Computed values

With r2SCAN meta-GGA, we obtain for O₆Rh₂Sr [P-31m] a conventional cell volume (Z = 1) of 124.2 Å³ and a volume per atom of 13.80 Å³.
With PET-OMat-S (machine-learned potential), we obtain for Mg₂SeTe [R3m] a volume of the conventional unit cell (hexagonal axes) of 367.2 Å³, a number of formula units Z of 3 and a volume per atom of 30.60 Å³.
Calculations on Al₄BaCaSe₄Te₄ [C222] with DFT-LDA yield a unit cell volume of 798.4 Å³, a number of atoms in the cell of 28 and a volume per atom of 28.51 Å³.
With r2SCAN meta-GGA, we obtain for AlCTaTi [P-3m1] a volume of the unit cell of 112.7 Å³ and a number of formula units Z of 2.
Calculations on As₆MoSn₃ [P2₁] with r2SCAN+rVV10 yield a volume of the conventional unit cell (Z = 8) of 1928 Å³.
With r2SCAN meta-GGA, we obtain for Al₃Ga₂P₅ [Cm] a unit cell volume of 407.7 Å³, a number of atoms in the cell of 20 and a volume per atom of 20.38 Å³.
Calculations on As₄GeS₈ [F-43m] with DFT-LDA yield a conventional cell volume of 1113 Å³ and a number of formula units Z of 4.
Calculations on Ag₂As₂S₇ [C2/m] with DFT (PBEsol) yield a cell volume V (22 atoms) of 509.3 Å³ and a volume per atom of 23.15 Å³.
Calculations on CaI₄Sn [C2/m] with r2SCAN+rVV10 yield a unit cell volume of 486.7 Å³, a number of formula units Z of 2 and a volume per atom of 40.56 Å³.
Calculations on Cu₃In [Pm-3m] with OFR2 yield a unit-cell volume of 54.54 Å³ and a number of atoms in the cell of 4.
With DFT (PBEsol), we obtain for As₂B₃Sb [Imm2] a unit cell volume (12 atoms) of 178.6 Å³ and a volume per atom of 14.88 Å³.
With r2SCAN meta-GGA, we obtain for SeZr [P4/nmm] a unit-cell volume of 83.52 Å³ and a number of atoms in the cell of 4.